Simulation summary

## HfSnSe4 (C2, No. 5)
PET-OMat-S+D3(BJ) (machine-learned potential) results
unit-cell volume: 357.4 Å³
number of formula units Z: 2

## LaZnSi (P63/mmc, No. 194)
PBEsol results
unit-cell volume (Z = 2): 130.3 Å³